In experiments on Te (P3121), the cohesive energy is 47 kcal/mol. In experiments on Te (rhombic), the density is 6.24 g/cm³ (293 K).
Task: estimate the r2SCAN+rVV10 result for tellurium in I4/mmm.
Answer: D$_{calc}$ 6.80 g/cc, crystal binding energy relative to isolated atoms 2.36 eV per atom and density of states at the Fermi level 0.683 per eV per atom

Task: estimate the DFT (PBE) result for barium gallate in P6$_3$22.
Answer: D$_{calc}$ 4.91 g/cc, energy relative to competing phases 28 meV atom⁻¹ and crystal binding energy relative to isolated atoms 4.98 eV per atom

Task: estimate the DFT (PBE) result for CrB-type ScGa.
Answer: D$_{calc}$ 4.72 g/cc, energy relative to competing phases -16 meV atom⁻¹, crystal binding energy relative to isolated atoms 3.98 eV per atom and density of states at the Fermi level 0.89 per eV per atom

Task: estimate the r2SCAN meta-GGA result for PtSiS in Pmn2$_1$.
Answer: D$_{calc}$ 8.42 g/cc, energy relative to competing phases 39 meV atom⁻¹ and crystal binding energy relative to isolated atoms 5.21 eV per atom

As measured, AgHgSI (low-temperature orthorhombic) has a density of 6.68 g/cm³ (X-ray density).
Q: What does r2SCAN+D4 give for AgHgSI in Pmma?
A: The D$_{calc}$ is 6.65 g/cc and the energy relative to competing phases is -8 meV atom⁻¹.

Task: estimate the r2SCAN meta-GGA result for Rb$_2$Tl$_7$Br$_9$ in Amm2.
Answer: D$_{calc}$ 5.06 g/cc, energy relative to competing phases 49 meV atom⁻¹ and crystal binding energy relative to isolated atoms 2.71 eV per atom

Q: What does r2SCAN+D4 give for NbSCl3 in P2/c?
A: The D$_{calc}$ is 3.09 g/cc and the energy relative to competing phases is 17 meV atom⁻¹.

Task: estimate the r2SCAN meta-GGA result for BaSc2OF6 in Cmmm.
Answer: D$_{calc}$ 4.25 g/cc